Calculated properties

Within r²SCAN, Ni2ZnGa (space group P4/mmm) is found to have a formation energy relative to the convex hull of 11 meV/atom, an E_coh per atom of 3.73 eV/atom, a N(EF) of 0.51 per eV per atom, a Sommerfeld parameter γ from the bare DOS at EF of 4.80 mJ/(mol K²) and a crystallographic density Dx of 8.93 g/cm^3.

CrFeAlB2 (space group Amm2) was studied in r²SCAN, where its formation energy relative to the convex hull equals 16 meV/atom, its E_coh per atom equals 5.16 eV/atom, its N(EF) equals 0.15 per eV per atom, its Sommerfeld parameter γ from the bare DOS at EF equals 1.80 mJ/(mol K²) and its crystallographic density Dx equals 5.64 g/cm^3.